Computed values

At the r²SCAN+rVV10 level, monoclinic Sr2SnGeSe4 in P2/m, monoclinic shows a Ge–Se nearest-neighbor distance of 2.94 Å, a Sn–Se nearest-neighbor distance of 3.01 Å and a Sr–Se nearest-neighbor distance of 3.05 Å.